Calculated properties

crystal & space group & method & result \\
\hline
MgCuP & Pnma & MACE-MPA-0 (machine-learned potential) & cell volume V 180.7 Å³; number of formula units Z 4 \\
manganese gallium nitride & Pm-3m, No. 221 & PBEsol & cell volume V 51.57 Å³; number of atoms in the cell 5 \\
CoNi2Si6 & Immm & SevenNet-0 (machine-learned potential) & cell volume V (18 atoms) 237.6 Å³ \\
CuCdS$_2$ & P3m1, No. 156 & PET-MAD-S 1.6 (machine-learned potential) & cell volume V (Z = 2) 167.9 Å³ \\
LiGaSi2O6 & C222 & PBEsol & cell volume V 270.1 Å³; number of atoms in the cell 20 \\
CZTS & Pmn2$_1$, No. 31 & SevenNet-l3i5 (machine-learned potential) & cell volume V 325.8 Å³; number of atoms in the cell 16 \\
zinc silicon phosphide & Aem2, No. 39 & r2SCAN & cell volume V 606.7 Å³; number of formula units Z 8; volume per atom 18.96 Å³ \\
Al$_2$YLa$_9$N$_5$ & P4/mmm, No. 123 & r2SCAN & cell volume V 401.0 Å³; number of formula units Z 1; volume per atom 23.59 Å³ \\